DFT results

According to r2SCAN+rVV10, BaAu2P4 in Fddd has a volume of the unit cell of 1313 Å³ and a number of formula units Z of 8. According to r2SCAN, SrY2Pt9 in R-3m has a volume of the unit cell (hexagonal axes) of 671.0 Å³ and a number of atoms in the cell of 36. According to r2SCAN, ZrHfCN in P4/mmm has a volume of the unit cell (4 atoms) of 49.19 Å³. At the HSE06 level, RuCu3Al4 in P4/mmm shows a volume of the unit cell (Z = 1) of 105.3 Å³. According to r2SCAN, Zr3Ag2Zn in P4/mmm has a volume of the unit cell (6 atoms) of 117.5 Å³. According to r2SCAN, CsCl-type thallous iodide has a volume of the unit cell (2 atoms) of 76.50 Å³. According to r2SCAN, Si6C3SnGe2 in Fmm2 has a volume of the unit cell (Z = 4) of 819.0 Å³ and a volume per atom of 17.06 Å³. According to PET-MAD-S 1.6 (machine-learned potential), Mg2TiSiO6 in R3 has a volume of the unit cell (hexagonal axes, 30 atoms) of 283.4 Å³ and a volume per atom of 9.446 Å³. At the r2SCAN level, ThNi8Si5 in I4/mcm shows a volume of the unit cell of 690.5 Å³, a number of formula units Z of 4 and a volume per atom of 12.33 Å³. According to HSE06, YbNbO4 in I41/amd has a volume of the unit cell (Z = 4) of 333.3 Å³ and a volume per atom of 13.89 Å³. According to r2SCAN, LaPdGe in Pmmn has a volume of the unit cell of 526.6 Å³ and a number of formula units Z of 8. At the PBE level, Ni3Fe in R-3m shows a volume of the unit cell (hexagonal axes, 12 atoms) of 133.2 Å³ and a volume per atom of 11.10 Å³. According to r2SCAN+SOC, Zn4GaSi in Pmmm has a volume of the unit cell of 90.04 Å³ and a number of atoms in the cell of 6. According to LDA, In2Ga2PAs3 in R3m has a volume of the unit cell (hexagonal axes) of 578.9 Å³, a number of atoms in the cell of 24 and a volume per atom of 24.12 Å³. According to WC, Hf3NbC2N2 in P4mm has a volume of the unit cell of 93.20 Å³, a number of formula units Z of 1 and a volume per atom of 11.65 Å³. According to r2SCAN, CdHgZn3Te5 in R3m has a volume of the unit cell (hexagonal axes) of 936.3 Å³, a number of formula units Z of 3 and a volume per atom of 31.21 Å³.